| crystal | symmetry | functional | strongest infrared line [cm-1] | strongest infrared line's intensity [km/mol] | total infrared intensity [km/mol] | highest polar longitudinal frequency [cm-1] |
|---|---|---|---|---|---|---|
| ZrTiO4 | P2/c, #13 | r²SCAN | 420 | 1684 | 8827 | 829 |
| Li2PdP2O7 | Imma, #74 | r²SCAN | 993 | 1518 | 7014 | 1236 |